DFT results

Q: What does hybrid DFT (HSE06) give for As₂La₂O₂PdZn (P-4m2, tetragonal) (+1.6% biaxial strain parallel to (110))?
A: The electronic DOS in a window of about ±0.2 eV centered on the Fermi energy is 0.345 states/eV per atom, the E_strain is 3.809 meV atom⁻¹ and the half-trace of the in-plane stress tensor (compression negative) is 2.021 GPa.

Q: What does DFT (LDA) give for Ti2N (Pmmn) (on the lattice of Mo2N)?
A: The electronic DOS in a window of about ±0.2 eV centered on the Fermi energy is 0.882 states/eV per atom.

Task: estimate the hybrid DFT (HSE06) result for IrPd8 (I4/mmm) (on the lattice of IrFe8) (remark: doubtful: it relaxed to a cell whose proportions differ from the given one's by over 8%).
Answer: electronic DOS in a window of about ±0.2 eV centered on the Fermi energy 0.991 states/eV per atom

Q: What does hybrid DFT (HSE06) give for TiCo2Si6 (P-3m1) (-3% biaxial strain in the (11-20) plane)?
A: The electronic DOS in a window of about ±0.2 eV centered on the Fermi energy is 0.253 states/eV per atom.

Task: estimate the DFT (r2SCAN) result for CsVTe3 (C2221).
Answer: electronic DOS in a window of about ±0.2 eV centered on the Fermi energy 0.253 states/eV per atom

Q: What does BEEF-vdW give for InGeTe2 (R-3m) (+1.5% biaxial strain in the (0001) plane)?
A: The electronic DOS in a window of about ±0.2 eV centered on the Fermi energy is 0.495 states/eV per atom, the mean Fermi velocity ⟨v_F⟩ is 6.536 10⁵ m/s, the E_strain is 2.109 meV atom⁻¹ and the half-trace of the in-plane stress tensor (compression negative) is 0.729 GPa.

Q: What does DFT (LDA) give for NbTaCo3Ir (R3m)?
A: The electronic DOS in a window of about ±0.2 eV centered on the Fermi energy is 1.513 states/eV per atom and the largest atomic spin magnetic moment is 0.000 μ_B.

Q: What does hybrid DFT (HSE06) give for the (001) Au₃LaSr surface (Cmcm, orthorhombic) (d_slab = 9.1 Å)?
A: The electronic DOS in a window of about ±0.2 eV centered on the Fermi energy is 0.502 states/eV per atom.

Task: estimate the DFT (LDA) result for LaYNi4In2 (P-6m2).
Answer: electronic DOS in a window of about ±0.2 eV centered on the Fermi energy 0.594 states/eV per atom

Task: estimate the optB88-vdW result for CuMg₃Sc₄ (P4/mmm, tetragonal).
Answer: electronic DOS in a window of about ±0.2 eV centered on the Fermi energy 1.130 states/eV per atom

Q: What does DFT (r2SCAN) give for CuMgRhSc (F-43m, cubic)?
A: The electronic DOS in a window of about ±0.2 eV centered on the Fermi energy is 0.603 states/eV per atom, the mean Fermi velocity ⟨v_F⟩ is 5.115 10⁵ m/s, the polarization-averaged intraband plasma energy is 5.746 eV and the product of resistivity and electron mean free path, averaged over directions is 8.916 10⁻¹⁶ Ω m².

Task: estimate the DFT (r2SCAN) result for In₂La₃Zn (P4/mmm, tetragonal) ((001) in-plane biaxial strain of +2.25%, no out-of-plane cell relaxation).
Answer: electronic DOS in a window of about ±0.2 eV centered on the Fermi energy 0.842 states/eV per atom, E_strain 9.487 meV atom⁻¹ and half-trace of the in-plane stress tensor (compression negative) 2.166 GPa

Q: What does GAM give for a thin film exposing the (001) face of Ag₂Al₄La₃ (~8 Å thick, indexed on the ordered crystal's axes)?
A: The electronic DOS in a window of about ±0.2 eV centered on the Fermi energy is 0.708 states/eV per atom.

Q: What does TASK give for NbP₂Sb₂Ti₃ (P3m1, trigonal) ([0001] axis strained uniaxially by -1.5%)?
A: The electronic DOS in a window of about ±0.2 eV centered on the Fermi energy is 0.375 states/eV per atom.

Q: What does DFT (r2SCAN) give for RuPt (P4/mmm) (+3.38% shear strain between [001] and [100])?
A: The electronic DOS in a window of about ±0.2 eV centered on the Fermi energy is 1.340 states/eV per atom, the mean Fermi velocity ⟨v_F⟩ is 4.829 10⁵ m/s, the E_strain is 11.18 meV atom⁻¹ and the shear component of the stress tensor is 7.164 GPa.

Task: estimate the DFT (PBEsol) result for Al₆CuIr (P4/mmm, tetragonal).
Answer: electronic DOS in a window of about ±0.2 eV centered on the Fermi energy 0.374 states/eV per atom